Calculated properties

PET-OMat-S (machine-learned potential) gives europium hexaboride (EuB6) (Pm-3m) a volume of the conventional unit cell (Z = 1) of 71.99 Å³ and a volume per atom of 10.28 Å³.
r²SCAN predicts that SnCoHfLi (F-43m) has a volume of the conventional unit cell (Z = 4) of 241.0 Å³.